First-principles data

Compound  Symmetry  Theory  Remark  Energy relative to the F4̄3m ordering [meV per atom]
SnSiO4  Pmma  DFT (PBEsol)  -  29.10
MgLaYAl  P4/nmm  HSE06 hybrid DFT  doubtful: it includes the strain energy of another functional's geometry  22.21